First-principles data

formula  space group  method  result
Rb2Pb2(CO3)3  I213  r²SCAN  electric field gradient V_zz at C 2.97 ×10²¹ V/m²; quadrupole asymmetry parameter for carbon 0.05
Sr2ZnAl  Amm2  r²SCAN  imaginary dielectric function ε_2 (interband only) at 0.5 eV 41; imaginary dielectric function ε_2 (interband only) at 0.75 eV 20; imaginary dielectric function ε_2 (interband only) at 1 eV 16; imaginary dielectric function ε_2 (interband only) at 1.25 eV 17; imaginary dielectric function ε_2 (interband only) at 1.5 eV 17; imaginary dielectric function ε_2 (interband only) at 2 eV 9.3